Compound & Space group & Theory & Remark & Result \\
\hline
trigonal WVSe$_{2}$Te$_{2}$ & P3m1, trigonal & rVV10 & another spin order may be lower & magnetic moment per formula unit 0.89 μB \\
cubic MgTi$_{5}$O$_{8}$ & F$\bar{4}$3m, cubic & r2SCAN meta-GGA & - & net magnetic moment 0.00 μB per formula unit \\
cubic Li$_{2}$SrTl & Fm$\bar{3}$m, cubic & r2SCAN meta-GGA & - & magnetic moment per formula unit 0.00 μB \\
HfZrN & Cmmm & r2SCAN meta-GGA & - & magnetic moment per formula unit 0.00 μB \\
cubic MoCoSi & F$\bar{4}$3m, cubic & DFT (PBE) & another spin order may be lower & net magnetic moment 0.76 μB per formula unit \\
K2SnF6 & P-3m1 & r2SCAN meta-GGA & - & net moment per formula unit 0.00 μB \\
tetragonal Ta$_{2}$MnCuPt$_{12}$ & I4/mmm, tetragonal & BEEF-vdW & another spin order may be lower & magnetic moment 4.64 μB/formula unit \\
tetragonal AcTeSe & P4/nmm, tetragonal & r2SCAN+rVV10 & - & net moment 0.00 μB/formula unit \\
cubic ScIrCo$_{4}$ & F$\bar{4}$3m, cubic & r2SCAN+rVV10 & another spin order may be lower & total magnetic moment 7.33 μB per formula unit \\
trigonal Zr$_{2}$(CN$_{2}$)N$_{2}$ & P$\bar{3}$m1, trigonal & HSE06 hybrid DFT & - & total magnetic moment 0.00 μB per formula unit \\
monoclinic MgCr$_{3}$Fe$_{2}$O$_{8}$ & Cm, monoclinic & r2SCAN meta-GGA & other calculations of this phase find no net moment & total spin moment 6.01 μB/formula unit \\
tetragonal Ni$_{8}$Zn & I4/mmm, tetragonal & HSE06 hybrid DFT & - & magnetic moment per formula unit 5.45 μB \\